First-principles data

Within r2SCAN+rVV10, TmNiSb (F-43m) (remark: 4f moments left out) is found to have a total magnetic moment of 0.00 μB/formula unit.
Within r2SCAN+rVV10, In2VTe4 (P-3m1) (remark: the magnetic order is undecided) is found to have a net moment per formula unit of 0.00 μB.
Lu2FeS4 (Fd-3m) was studied in DFT (r2SCAN), where its magnetic moment equals 0.00 μB per formula unit.
Within r2SCAN+rVV10, Nb6NiPd (Pm-3) is found to have a net moment per formula unit of 0.00 μB.